Crystal & Symmetry & Theory & Result \\
\hline
C₂₀H₁₁N₃ & P1̄ & r2SCAN+rVV10 shifted to the HSE06 gap & calculated optical absorption onset relative to Eg 0.08 eV; direct-transition absorption onset at α = 10 × 10⁴ cm⁻¹ 2.09 eV; ideal solar conversion efficiency of a 0.5 micron thick PV cell without phonon-assisted absorption 20.9 % \\
Cu₄Mo₅O₁₇ & P1̄ & r2SCAN shifted to the HSE06 gap & calculated optical absorption onset relative to Eg 0.10 eV; direct-transition absorption onset at α = 10 × 10⁴ cm⁻¹ 2.00 eV; direct absorption coefficient at 589 nm 18 per μm; ideal solar conversion efficiency of a 0.5 micron thick PV cell without phonon-assisted absorption 26.4 % \\
Ag₂MoO₂F₄ & C2/m & r2SCAN+rVV10 shifted to the HSE06 gap & calculated optical absorption onset relative to Eg 0.24 eV; direct-transition absorption onset at α = 10 × 10⁴ cm⁻¹ 2.61 eV; direct absorption coefficient at 589 nm 0.00 per μm; ideal solar conversion efficiency of a 0.5 micron thick PV cell without phonon-assisted absorption 10.7 % \\
ThCr2Si2-type TlCo2Se2 & I4/mmm & r2SCAN shifted to the HSE06 gap & calculated optical absorption onset relative to Eg 0.24 eV; direct-transition absorption onset at α = 10 × 10⁴ cm⁻¹ 1.47 eV; direct absorption coefficient at 589 nm 47 per μm; ideal solar conversion efficiency of a 0.5 micron thick PV cell without phonon-assisted absorption 24.3 % \\
BiRuTe & P2₁/c & r2SCAN shifted to the HSE06 gap & calculated optical absorption onset relative to Eg 0.24 eV; direct-transition absorption onset at α = 10 × 10⁴ cm⁻¹ 1.30 eV; direct absorption coefficient at 589 nm 36 per μm; ideal solar conversion efficiency of a 0.5 micron thick PV cell without phonon-assisted absorption 22.3 % \\
orthorhombic OsF₆ & - & r2SCAN+rVV10 shifted to the HSE06 gap & calculated optical absorption onset relative to Eg 0.00 eV; direct-transition absorption onset at α = 10 × 10⁴ cm⁻¹ 1.68 eV; direct absorption coefficient at 589 nm 0.33 per μm; ideal solar conversion efficiency of a 0.5 micron thick PV cell without phonon-assisted absorption 17.1 % \\
Mn₃O₂F₄ & Pmn2₁ & r2SCAN+U shifted to the HSE06 gap & calculated optical absorption onset relative to Eg 0.03 eV; direct-transition absorption onset at α = 10 × 10⁴ cm⁻¹ 1.45 eV; direct absorption coefficient at 589 nm 19 per μm; ideal solar conversion efficiency of a 0.5 micron thick PV cell without phonon-assisted absorption 31.9 % \\
ZrP2Se7 & Fddd & r2SCAN+rVV10 shifted to the HSE06 gap & calculated optical absorption onset relative to Eg 0.24 eV; direct-transition absorption onset at α = 10 × 10⁴ cm⁻¹ 2.60 eV; direct absorption coefficient at 589 nm 4.0 per μm; ideal solar conversion efficiency of a 0.5 micron thick PV cell without phonon-assisted absorption 20.3 % \\